First-principles data

alpha-zirconium phosphate (Zr(HPO₄)₂·H₂O) | r2SCAN+rVV10 | C46: 7.6 GPa